## TlMgScCl6 (space group P312)
GGA-PBEsol results
electron band mass: 2.06 m_0

## C24H23BrO3 (space group P1, No. 1)
r2SCAN+rVV10 results
hydrostatic pressure coefficient of the energy gap: -26.3 meV/GPa
calculated change in band gap per unit volumetric strain: 0.30 eV
calculated slope of the minimum direct gap vs. ln(V/V_0): -0.13 eV
bulk modulus (K): 11.2 GPa

## Fe4PdPt3 (space group Pmmm, No. 47)
HSE06 results
calculated bandgap: 0.00 eV

## KCuFe(PO4)2 (space group P21/c)
r2SCAN+U results
average K Bader charge: 0.89 e
average Cu Bader charge: 1.26 e
average Fe Bader charge: 2.07 e
average P Bader charge: 3.88 e
average O Bader charge: -1.50 e